Task: estimate the PBE result for YGa2Al3N6 [P3m1].
Answer: cell volume (12 atoms) 145.9 Å³

Task: estimate the PBEsol result for monoclinic Ag₂GeS₃ [P2₁/c, #14].
Answer: unit cell volume 509.4 Å³ and number of atoms in the cell 24

Task: estimate the PBEsol result for trigonal Os₂SrO₆ [P3̄1m, #162].
Answer: unit cell volume (9 atoms) 123.7 Å³

Q: What does PBEsol give for trigonal Hg₂TeSe [P3m1, #156]?
A: The unit cell volume is 127.3 Å³ and the number of atoms in the cell is 4.

Q: What does PBE give for rhombohedral Zn₂SeTe [R3m, #160]?
A: The cell volume (hexagonal axes, 12 atoms) is 322.2 Å³ and the volume per atom is 26.85 Å³.

Task: estimate the MACE-MPA-0 (machine-learned potential) result for rhombohedral Zn₄MgS₅ [R3m, #160].
Answer: cell volume (hexagonal axes) 624.6 Å³ and number of formula units Z 3

Q: What does WC give for tetragonal CuNa₂KO₂ [I4/mmm, #139]?
A: The conventional cell volume (12 atoms) is 195.6 Å³ and the volume per atom is 16.30 Å³.

Q: What does PBE give for hexagonal Pd₅La [P6/mmm, #191]?
A: The cell volume (Z = 1) is 113.0 Å³.

Q: What does PBEsol give for TiBi2FeO6 [R-3]?
A: The unit cell volume (hexagonal axes, 30 atoms) is 362.7 Å³.

Task: estimate the r2SCAN result for cubic AuNi₄Np [F4̄3m, #216].
Answer: cell volume 332.9 Å³ and number of atoms in the cell 24

Task: estimate the HSE06 result for wurtzite InSb.
Answer: conventional cell volume (Z = 2) 140.1 Å³

Q: What does PBEsol give for Ni2Ag6In [Immm]?
A: The volume of the unit cell is 281.4 Å³ and the number of atoms in the cell is 18.

Q: What does r2SCAN give for MoCuNi2 [I-4m2]?
A: The cell volume is 95.27 Å³ and the number of atoms in the cell is 8.

Task: estimate the PET-OMat-S (machine-learned potential) result for Hf4InC2As [P-6m2].
Answer: conventional cell volume (Z = 1) 134.9 Å³ and volume per atom 16.86 Å³

Task: estimate the PBEsol result for YAu3Zn2 [P-3m1].
Answer: unit cell volume 107.9 Å³ and number of atoms in the cell 6

Task: estimate the LDA+U result for tetragonal Ti₂CaSrO₆ [P4/mmm, #123].
Answer: cell volume (10 atoms) 113.3 Å³

Task: estimate the PBEsol result for wurtzite InP [P63mc].
Answer: volume of the unit cell (4 atoms) 101.1 Å³

Task: estimate the PBEsol result for TaMoRuCo4Rh [Amm2].
Answer: unit cell volume 196.1 Å³ and number of formula units Z 2

Q: What does r2SCAN give for MnFeCo3Si [P3m1]?
A: The volume of the unit cell (Z = 1) is 66.72 Å³ and the volume per atom is 11.12 Å³.

Task: estimate the r²SCAN+rVV10 result for monoclinic AlSiNSeF₂ [Pm, #6].
Answer: unit-cell volume (Z = 8) 725.8 Å³

Task: estimate the PBE result for tetragonal Ir₅TiHf₂B₂ [P4/mbm, #127].
Answer: unit cell volume (20 atoms) 281.6 Å³

Task: estimate the r2SCAN result for trigonal GaInSb₂ [P3m1, #156].
Answer: cell volume 128.2 Å³, number of formula units Z 1 and volume per atom 32.06 Å³

Q: What does optB86b-vdW give for BiCl3 [Cmcm]?
A: The cell volume is 403.5 Å³ and the number of atoms in the cell is 16.

Q: What does MACE-MPA-0+D3(BJ) (machine-learned potential) give for rhombohedral B₂PSb [R3m, #160]?
A: The cell volume V (hexagonal axes) is 355.0 Å³, the number of formula units Z is 6 and the volume per atom is 14.79 Å³.